| compound | symmetry | method | remark | result |
|---|---|---|---|---|
| Ba2SrTe3 | P-3m1 | r²SCAN+SOC | - | Seebeck coefficient Sa of the undoped material at 900 K -319 uV/K |
| c-Zr3N4 | I-43d | r²SCAN+SOC | The undoped crystal's own electrons and holes change the coefficient by 10 μV/K or more up to 10¹⁸ per cm³ at 900 K, and the second set's often at heavier doping and lower temperature too. Those values hang on the gap, and on giving electrons and holes the same relaxation time. r2SCAN usually makes a gap too narrow. HSE06 gives these bands a gap of 1.53 eV | intrinsic thermopower at 600 K -284 uV/K; intrinsic thermopower at 900 K -183 uV/K |
| trigonal Ba3SrBi2O9 | P-3m1, #164 | r²SCAN+SOC | The undoped crystal's own electrons and holes change the coefficient by 10 μV/K or more up to 10¹⁸ per cm³ at 600 K and up to 10²⁰ at 900 K, and the second set's often at heavier doping and lower temperature too. Those values, of which some even have their sign reversed, hang on the gap, and on giving electrons and holes the same relaxation time. r2SCAN usually makes a gap too narrow | intrinsic thermopower at 600 K -426 uV/K; intrinsic thermopower at 900 K -287 uV/K |
| Ba3CaGe2 | Ibam | HSE06+SOC | - | undoped thermopower at 300 K with ∇T along c -192 uV/K; undoped thermopower at 600 K with ∇T along c -146 uV/K; undoped thermopower at 900 K with ∇T along c -111 uV/K |
| HoD3-type thulium trihydride | - | r²SCAN+SOC | The undoped crystal's own electrons and holes change the coefficient by 10 μV/K or more up to 10¹⁹ per cm³ at 300 K, up to 10²⁰ at 600 K and up to 10²⁰ at 900 K, and the second set's often at heavier doping and lower temperature too. Those values hang on the gap, and on giving electrons and holes the same relaxation time. r2SCAN can close a real gap. In the DFT code and without spin-orbit coupling, HSE06 gives these bands a gap of 0.12 eV | intrinsic thermopower at 300 K 4 uV/K; intrinsic thermopower at 600 K 7 uV/K; intrinsic thermopower at 900 K 9 uV/K |
| rhombohedral MgTiN2 | R-3m, #166 | HSE06+SOC | - | Seebeck coefficient Sa of the undoped material at 900 K 10 uV/K; undoped thermopower at 600 K with ∇T along c -772 uV/K; undoped thermopower at 900 K with ∇T along c -463 uV/K |
| monoclinic RhSnTe | P2_1/c, #14 | HSE06+SOC | - | undoped Seebeck coefficient along the best-conducting direction at 300 K 482 uV/K; undoped Seebeck coefficient along the best-conducting direction at 600 K 141 uV/K; undoped Seebeck coefficient along the best-conducting direction at 900 K 6 uV/K; undoped Seebeck coefficient along the second-best conducting direction at 300 K -11 uV/K; undoped Seebeck coefficient along the second-best conducting direction at 600 K 35 uV/K; undoped Seebeck coefficient along the second-best conducting direction at 900 K 122 uV/K |
| AgNbO3 | Cmcm | r²SCAN+SOC | The undoped crystal's own electrons and holes change the coefficient by 10 μV/K or more up to 10¹⁸ per cm³ at 900 K, and the second set's often at heavier doping and lower temperature too. Those values hang on the gap, and on giving electrons and holes the same relaxation time. r2SCAN usually makes a gap too narrow. HSE06 gives these bands a gap of 2.36 eV | Seebeck coefficient Sa of the undoped material at 900 K -800 uV/K; Seebeck coefficient along b at zero doping and T = 900 K -794 uV/K; undoped thermopower at 900 K with ∇T along c -719 uV/K |